| Formula | Symmetry | Method | Remark | Result | measured |
|---|---|---|---|---|---|
| K₂Cu₂TeO₆ | No. 12 | r²SCAN | - | energy above hull 16 meV/atom; cohesive energy 3.87 eV/atom; density 4.53 g/cm³; formation energy with spin-orbit coupling -1.250 eV/atom | - |
| Na₂U₂O₅F₂ | No. 139 | r²SCAN+U | - | energy above hull 64 meV/atom; density 5.77 g/cm³ | - |
| Rb₄CePm₃S₈ | No. 166 | r²SCAN+rVV10 | - | energy above hull 0.0 meV/atom; density 4.22 g/cm³; net moment without the 4f moments of Pm 1 μB per formula unit | - |
| Li₂NdGdF₈ | No. 82 | r²SCAN | 4f levels left out | energy above hull 16 meV/atom; density 5.09 g/cm³; net moment without the 4f moments of Nd 7 μB per formula unit | - |
| Ba3BiP | P21/c | r²SCAN+rVV10 | - | energy above hull 35 meV/atom; cohesive energy 3.74 eV/atom; density 5.37 g/cm³; formation energy with spin-orbit coupling -1.183 eV/atom | - |
| Ac₂FeRhO₆ | No. 14 | r²SCAN+U | - | energy above hull 0.0 meV/atom; density 9.17 g/cm³; formation energy with spin-orbit coupling -2.656 eV/atom | - |
| In₃SBr₇ | No. 156 | r²SCAN+rVV10 | - | energy above hull 12 meV/atom; cohesive energy 2.90 eV/atom; density 4.86 g/cm³ | - |
| AcPaHfS₆ | No. 163 | r²SCAN+rVV10 | - | energy above hull 59 meV/atom; cohesive energy 5.95 eV/atom; density 5.63 g/cm³; formation energy with spin-orbit coupling -1.971 eV/atom | - |
| C₁₄H₁₄O₄ | No. 4 | r²SCAN+rVV10 | - | energy above hull 233 meV/atom; cohesive energy 4.98 eV/atom; density 1.48 g/cm³ | - |
| YOF | No. 61 | r²SCAN | - | energy above hull 23 meV/atom; cohesive energy 6.80 eV/atom; density 5.22 g/cm³ | YOF (rhombohedral, R-3m): density = 5.23 g/cm³ (powder, X-ray density, X-ray diffraction) |
| Sb4Se3S3 | Pmc21 | r²SCAN+rVV10 | - | energy above hull 7 meV/atom; cohesive energy 3.15 eV/atom; density 5.26 g/cm³; formation energy with spin-orbit coupling -0.287 eV/atom | - |
| RbTmBr₄ | No. 15 | r²SCAN+rVV10 | 4f levels left out | energy above hull 48 meV/atom; density 3.68 g/cm³ | - |
| Ba3Sr4Au4 | Immm | r²SCAN | - | energy above hull 55 meV/atom; cohesive energy 3.02 eV/atom; density 6.39 g/cm³; formation energy with spin-orbit coupling -0.574 eV/atom | - |
| LiLaPH | No. 129 | r²SCAN | - | energy above hull 5 meV/atom; cohesive energy 3.95 eV/atom; density 4.37 g/cm³ | - |
| Sr₆Bi₂O₁₁ | No. 1 | r²SCAN | - | energy above hull 0.0 meV/atom; cohesive energy 4.83 eV/atom; density 6.00 g/cm³; formation energy with spin-orbit coupling -2.330 eV/atom | - |
| SrPtV2O8 | P-3m1 | r²SCAN | - | energy above hull 51 meV/atom; cohesive energy 5.52 eV/atom; density 4.78 g/cm³; formation energy with spin-orbit coupling -2.231 eV/atom | - |